First-principles data

r2SCAN run on a-Fe55B30Ta15 (remark: a learned potential made the glass) finished: mass per unit volume = 9.500 g cm⁻³, formation energy per atom = -0.069 eV/atom
r2SCAN run on Zr2MnRh (Fm-3m, no. 225) finished: imaginary part of the dielectric constant due to interband transitions at 3 eV = 10, imaginary part of the dielectric constant due to interband transitions at 5 eV = 12
r2SCAN+rVV10 run on FrK2Ag3As2 (R-3m, no. 166) finished: electron mass m* in the basal (ab) plane = 0.22 mₑ, electron mass parallel to the c-axis = 0.43 mₑ
r2SCAN run on Ta2Ni/InGaP2(001) Schottky junction finished: interfacial energy per unit area (γ_int) = 0.09 J m-2